First-principles data

At the r2SCAN level, Sc3O5 [P1] shows a volume of the unit cell of 968.8 Å³, a number of formula units Z of 10 and a volume per atom of 12.11 Å³. According to PBEsol, PtCu₄ [I4/m] has a volume of the unit cell of 121.7 Å³ and a number of atoms in the cell of 10. At the r2SCAN level, Hf₃Ni₅ [Cmcm] shows a volume of the unit cell (Z = 4) of 459.5 Å³. According to r2SCAN, BeSiO₃ [R3̄c] has a volume of the unit cell (hexagonal axes, Z = 6) of 218.4 Å³ and a volume per atom of 7.280 Å³. According to r2SCAN+D4, Lu₅In₃ [P6₃/mcm] has a volume of the unit cell of 426.2 Å³, a number of formula units Z of 2 and a volume per atom of 26.64 Å³. According to HSE06, L12 TiRh₃ has a volume of the unit cell (4 atoms) of 54.99 Å³. According to PET-OMat-S (machine-learned potential), Hg₄Se₂STe [Pm] has a volume of the unit cell (8 atoms) of 250.6 Å³. At the PBEsol level, InMgTiCl6 [P312] shows a volume of the unit cell (Z = 1) of 236.5 Å³. At the PBEsol level, In4GaAsPSb3 [Cm] shows a volume of the unit cell of 601.5 Å³, a number of formula units Z of 2 and a volume per atom of 30.08 Å³. According to PET-MAD-S 1.6 (machine-learned potential), Pb₂ZnSe₃ [P3̄m1] has a volume of the unit cell (6 atoms) of 153.3 Å³. At the r2SCAN level, TiAlCo2 [P4/mmm] shows a volume of the unit cell (4 atoms) of 49.12 Å³ and a volume per atom of 12.28 Å³. According to HSE06, Pb₄CdS₃Se₂ [R3m] has a volume of the unit cell (hexagonal axes, 30 atoms) of 789.1 Å³. According to BLYP, InAlSb₂ [P4̄m2] has a volume of the unit cell of 140.1 Å³, a number of formula units Z of 1 and a volume per atom of 35.01 Å³. According to RPBE, In3AlP4 [I212121] has a volume of the unit cell (32 atoms) of 822.2 Å³. According to r2SCAN, Y₂Ni₄Sn₃ [Cmce] has a volume of the unit cell (36 atoms) of 646.9 Å³. At the r2SCAN level, chalcopyrite CuGaSe₂ shows a volume of the unit cell (Z = 4) of 349.0 Å³. According to PBEsol, CaRuAsF [P4/nmm] has a volume of the unit cell (8 atoms) of 130.2 Å³. At the EAM (force field) level, Fe₇Co [Cmmm] shows a volume of the unit cell (16 atoms) of 186.5 Å³. According to PET-OMat-S (machine-learned potential), Ge3Pb3C2 [Pmm2] has a volume of the unit cell (Z = 1) of 175.7 Å³ and a volume per atom of 21.96 Å³. According to MEAM (force field), MnCo4Ni3 [P-4m2] has a volume of the unit cell of 89.25 Å³ and a number of atoms in the cell of 8. According to r2SCAN, KCuMnO₃ [C2/c] has a volume of the unit cell of 325.9 Å³ and a number of atoms in the cell of 24. At the r2SCAN+U level, FeTaO₄ [Cmmm] shows a volume of the unit cell (Z = 2) of 134.2 Å³ and a volume per atom of 11.18 Å³. At the r2SCAN+rVV10 level, Na₂O₂ [Immm] shows a volume of the unit cell (Z = 2) of 101.8 Å³. According to r2SCAN+rVV10, Mg₅Te₄S [P3m1] has a volume of the unit cell of 621.0 Å³ and a number of atoms in the cell of 20. At the WC level, zinc-blende HgSe [F4̄3m] shows a volume of the unit cell of 238.7 Å³ and a number of formula units Z of 4. At the r2SCAN level, La6TiNbBi10 [P-31m] shows a volume of the unit cell of 540.6 Å³, a number of formula units Z of 1 and a volume per atom of 30.03 Å³. At the PBE+D3(BJ) level, WSTe [P3̄m1] shows a volume of the unit cell (Z = 2) of 124.0 Å³. At the PET-OMat-S (machine-learned potential) level, Hg2Zn2Se3Te [P-4m2] shows a volume of the unit cell of 227.3 Å³, a number of formula units Z of 1 and a volume per atom of 28.42 Å³. At the r2SCAN level, Ni6Hg2Cd2Zn3Al2 [Cmmm] shows a volume of the unit cell of 433.8 Å³, a number of formula units Z of 2 and a volume per atom of 14.46 Å³. According to PBE+D3(BJ), TiOS [P4̄m2] has a volume of the unit cell of 104.3 Å³, a number of formula units Z of 2 and a volume per atom of 17.38 Å³. According to HSE06, Ca₂CuZn₃ [R3̄m] has a volume of the unit cell (hexagonal axes, Z = 3) of 362.3 Å³. At the optB88-vdW level, SnGeSi [P3m1] shows a volume of the unit cell of 161.0 Å³ and a number of atoms in the cell of 6.